Computed values

formula & space group & system & functional & cubic force at classical thermal amplitudes (% of harmonic) & % of heat-carrying phonon scattering from 4ph processes & off-diagonal contribution to lattice thermal conductivity in percent \\
\hline
alpha-samarium(III) sulfide & Pnma & for T = 300 K & r²SCAN & 16 & 5 & 8 \\
Ca2N3V & C2/c & for T = 600 K & r²SCAN & 18 & 15 & 38 \\
wurtzite-derived cadmium germanium nitride & - & for T = 300 K & r²SCAN & 15 & 4 & 1 \\
BaGd2O4 & Fd-3m & for T = 600 K & r²SCAN & 23 & 7 & 11 \\